Simulation summary

We ran r²SCAN+rVV10 on CsAuSe (Cmcm) (remark: without LO-TO splitting) and found that its highest phonon wavenumber at q = 0 (without LO–TO splitting) is 233 1/cm.
When MgRh4Zn2Al (P4/mmm) is calculated with r2SCAN, the bulk modulus B0 is 180 GPa.
We ran r2SCAN on ScFe4Ge2 (P4_2/mnm) and found that its minimum iron–germanium bond distance d_min is 2.43 angstrom and its minimum scandium–germanium bond distance d_min is 2.89 angstrom.
We ran r2SCAN on Sr3CaZn4 (P4/mmm) and found that its optical reflectivity R at 450 nm is 60 %, its optical reflectivity R at 550 nm is 61 %, its optical reflectivity R at 633 nm is 59 % and its optical reflectivity R at 650 nm is 58 %.
We ran r2SCAN on MnNi4Sb (C2/m) and found that its Mn-projected spin moment magnitude from a calculation with spin-orbit coupling is 3.55 μB.
We ran r²SCAN + SOC on n-type carriers in CuCdAlS3 (Cm) and found that its 900 K Seebeck coefficient when doped to 1e+18 carriers per cubic centimeter is -441 μV/K, its 900 K Seebeck coefficient when doped to 1e+19 carriers per cubic centimeter is -252 μV/K and its 900 K Seebeck coefficient when doped to 1e+20 carriers per cubic centimeter is -98 μV/K.
We ran PBEsol on Pd5Ru (Cmmm) and found that its formation enthalpy is 0.1 eV/atom.
When Hf2Nb2Pd (I4/mmm) is calculated with r2SCAN, the density of states at the Fermi level is 0.81 per eV per atom.
We ran r2SCAN on Pb4Hf3O10 (I4/mmm) and found that its ρ_calc is 10.23 g/cm^3, its average distance from each atom to its closest neighbor is 2.197 angstrom, its lattice parameter a is 4.114 angstrom, its unit-cell edge length c is 29.24 angstrom and its average first-shell bond length around the Pb site is 2.866 angstrom.
We ran r²SCAN+rVV10 on TaNF2 (P2_1) and found that its calculated energy gap is 2.2 eV.
When CaSnPb3S5 (Imm2) is calculated with PBEsol (remark: doubtful), the ⟨ε∞⟩ is 15.21 and the static refractive index n(0) averaged over directions is 3.900.
When C2H6NI2 (P-1) is calculated with r²SCAN + SOC, the valence-band spin splitting Δv is 0.00 meV, the α (VB spin splitting) is 0.00 eV Å, the conduction-electron spin splitting is 0.00 meV and the spin-splitting coefficient αCB is 0.00 eV Å.